r2SCAN predicts that ordered Sr<sub>0.5</sub>Ca<sub>0.5</sub>Ga<sub>0.5</sub>Al<sub>0.5</sub> (Amm2, no. 38) has a bandwidth of hyperbolic dispersion of 0.00 eV and a mean ε2 over 800–2500 nm (interband only, no Drude term) of 20.
GW (G0W0 from HSE06) gives CuCdAlSe<sub>3</sub> (Cm, no. 8) a computed lowest direct band-gap energy E<sub>dir</sub> of 1.404 eV.
r²SCAN+U gives Na<sub>2</sub>VCl<sub>6</sub> (P2<sub>1</sub>/c, no. 14) an effective density of states at the valence band edge at 300 K of 5.2e+20 cm^-3, an energy separation to the next valence band of the same spin of 0.00 eV and an energy spacing ΔE between the α- and β-spin valence-band tops of 0.38 eV.
r2SCAN predicts that La<sub>4</sub>PtAg<sub>3</sub> (Pmm2, no. 25) has an average Bader charge of La of 1.36 e, an average Bader charge of Pt of -1.77 e and an average Bader charge of Ag of -1.23 e.
r2SCAN predicts that Sc<sub>2</sub>FePt<sub>3</sub>Si<sub>4</sub> (P-4m2, no. 115) has a NN Pt–Si separation of 2.36 Å, a NN Fe–Si separation of 2.41 Å and a NN Sc–Si separation of 2.93 Å.
PBEsol predicts that BaPtNiAl<sub>5</sub> (Imm2, no. 44) (remark: without LO-TO splitting) has a highest Γ-point phonon frequency of 439 cm⁻¹.
r2SCAN gives La<sub>3</sub>Au<sub>4</sub>Ge<sub>4</sub> (Immm, no. 71) a worst-axis ρ<sub>0λ</sub> of 55.5 ×10⁻¹⁶ Ω m².
PET-OMat-S (machine-learned potential) gives trilithium phosphate (I-42m, no. 121) a bulk modulus B of 73 GPa.
r²SCAN with spin–orbit coupling predicts that mobile electrons in InPO<sub>4</sub>·H<sub>2</sub>O (P-1, no. 2) has a maximum power factor per unit relaxation time (PF/τ) at 300 K of 2.8 ×10¹⁰ W/(m K² s), a maximum power factor per unit relaxation time (PF/τ) at 600 K of 7.8 ×10¹⁰ W/(m K² s) and a maximum power factor per unit relaxation time (PF/τ) at 900 K of 14 ×10¹⁰ W/(m K² s).
r2SCAN gives Ba<sub>2</sub>AsF<sub>7</sub> (C2/c, no. 15) a hole effective mass at 13° from the normal to the ab plane of 8.9 m₀, a hole band mass in a direction inclined at 13° to [100] of 10 m₀ and an effective hole mass parallel to b of 17 m₀.
PBEsol predicts that the (110) surface plane of LaYCu<sub>2</sub> (Fm-3m, no. 225) (9.9 Å film) has an E<sub>surf</sub> of 0.96 J/m2.
r²SCAN+rVV10 gives Fr2UO2S2 (C2/m) a NN U–O separation of 1.83 Å, a NN U–S separation of 2.73 Å and a NN Fr–O separation of 3.09 Å.